According to DFT-PBEsol, EuK$_{2}$SiSe$_{5}$ (#14) has a unit cell volume of 987.1 Å³ and a number of formula units Z of 4.

At the MACE-MPA-0+D3(BJ) (machine-learned potential) level, TiZrS$_{4}$ (#125) shows a unit cell volume of 229.1 Å³ and a number of formula units Z of 2.